formula & space group & case & theory & remark & result & measured \\
\hline
Ac2ONBr & I-4m2 & - & r2SCAN+rVV10 shifted to the HSE06 gap & - & refractive index at 589 nm (across c) 2.36; refractive index at 589 nm (along c) 2.27 & - \\
monoclinic Dy2O3 & C2/m & O vacancy, site 4i at 0.03 0 0.66 & r2SCAN with HSE06 band edges & - & emission width at 300 K (hole capture at charge +1) 0.68 eV & - \\
NaLiTa2O4 & P-3m1 & - & DFT-r2SCAN & - & formation energy -2.52 eV per atom & - \\
ordered Si0.5Ge0.5 & P63mc & +0.5% biaxial strain in the (10-10) plane & DFT-PBEsol & - & lowest optical phonon at the zone centre (negative if imaginary) 61.51 cm⁻¹ & - \\
corundum-type vanadium sesquioxide & R-3c & - & revPBE+D3 & - & elastic constant C33 354 GPa; elastic constant C44 137 GPa; elastic constant C66 85.4 GPa & C33 = 316 GPa (high-temperature metallic phase, 298 K), C44 = 80 GPa (trigonal, single crystal, 293 K, ultrasonic) \\
Y4Rh4Ga & C2/m & - & DFT-r2SCAN & metallic, and in good metals electrons carry most of the heat & bulk over shear modulus 3.54; longitudinal sound speed 4.43 km/s; transverse sound speed 2.01 km/s; mean sound speed 2.26 km/s; Debye temperature 246 K; minimum lattice thermal conductivity 0.62 W/(m K) & - \\
olivine-type Mg2SiSe4 & - & point defect N_Se, site 4c at 0.07 0.25 0.74, in the growth that favours it most & r2SCAN with HSE06 band edges & further charges may be stable & formation energy with Fermi level at valence band top (charge +1) 3.13 eV; formation energy with Fermi level at valence band top (charge 0) 2.78 eV; formation energy with Fermi level at valence band top (charge -1) 3.38 eV & - \\
TlSbBr4 & C2/c & - & r2SCAN+rVV10 & - & electron mass (at 15° from the normal to the ab plane) 0.50 m_e; electron mass (along b) 0.61 m_e; electron mass (at 15° from a) 3.0 m_e & - \\
YRhAl2 & Cmcm & - & DFT-r2SCAN & - & mean Bader charge (Y) 1.65 e; mean Bader charge (Rh) -3.63 e; mean Bader charge (Al) 0.99 e & - \\
TiFeNi2 & P4/mmm & - & DFT-r2SCAN & - & states at the Fermi level per eV per atom of its element (Ti 3d) 0.31; states at the Fermi level per eV per atom of its element (Fe 3d) 0.44; states at the Fermi level per eV per atom of its element (Ni 3d) 0.34 & - \\
NbMnPd4 & C2/m & - & DFT-r2SCAN & - & nearest neighbours (Mn–Pd) 2.71 Å; nearest neighbours (Nb–Pd) 2.77 Å & - \\
FrNbO3 & P-1 & - & DFT-r2SCAN & - & volume 19.9 Å³ per atom & - \\
AlB2PAs2 & Imm2 & +1.2% uniaxial strain along [010] & DFT-PBEsol & - & theoretical smallest direct gap 1.053 eV & - \\
Ge(SO3)2 & P21/c & (10-1) surface, top layer O, then O and O, from the bulk band edges & DFT-r2SCAN & - & surface ionization energy 8.46 eV & - \\
Ca3YAs3 & P213 & at 600 K & DFT-r2SCAN & - & frequency below which heat is carried in 100 nm grains (50%) 57 cm-1; frequency below which heat is carried in 100 nm grains (90%) 172 cm-1 & - \\
FeV2TeSe5 & Cm & on the lattice of FeV2TeS5 & vdW-DF2 & - & theoretical band gap 0.00 eV & - \\
Ca2AuGa7 & P4mm & (001) surface, top layer Ca, then Ga & DFT-r2SCAN & - & work function 2.74 eV & - \\
FeIrPt6 & I4/mmm & - & DFT-r2SCAN & - & states at Fermi level with spin-orbit coupling 0.69 per eV per atom; cohesive energy with spin-orbit coupling 5.37 eV/atom & - \\
tricalcium tungstate & R-3 & point defect Li_Ca & r2SCAN with HSE06 band edges & - & unpaired electrons (charge +1) 0.00; unpaired electrons (charge 0) 1; unpaired electrons (charge -1) 0.00 & - \\
KAs & P212121 & (001) surface, 17.3 Å film & WC & - & surface ionization energy 1.53 eV & - \\
C24H12B2N4O4 & P-1 & - & r2SCAN+rVV10 & - & field gradient Vzz (B) 2.79 ×10²¹ V/m²; field gradient's asymmetry (B) 0.84; quadrupole coupling size (B) 2.74 MHz; highest NQR line (B) 1.52 MHz & - \\
tetragonal strontium molybdate & - & - & DFT-HSE06 & - & theoretical least direct gap 5.23 eV & - \\
K3ThF7 & Cm & - & DFT-r2SCAN & - & energy above hull 31 meV/atom; cohesive energy 5.02 eV/atom; density 3.70 g/cm³; formation energy with spin-orbit coupling -3.689 eV/atom & - \\
Ge(TeO3)2 & P21/c & at 300 K & DFT-r2SCAN & - & median speed (heat carriers along the best direction) 2.0 km/s; median lifetime (heat carriers along the best direction) 20 ps & - \\